Computed values

Crystal	Symmetry	System	Functional	E_vac − E_CBM [eV]	experiment
(100) Ni2Ge3O8 surface	C2/m, No. 12	terminated by Ni over 2 O, from the bulk band edges	r2SCAN+U	2.8	-
gallium antimonide (GaSb)	-	(100) slab, terminated by a half layer of Ga over Sb, from the bulk band edges	r2SCAN+rVV10	3.9	GaSb (cubic, F-43m): surface electron affinity 4.06 eV (300 K)
(100) double perovskite Ba2MgUO6 surface	-	terminated by a half layer of Ba2O2 over MgUO4, from the bulk band edges	DFT-HSE06	1.0	-
(110) Cu2InGaS4 surface	I-4, No. 82	terminated by S over CuGa, from the bulk band edges	DFT-HSE06	4.3	-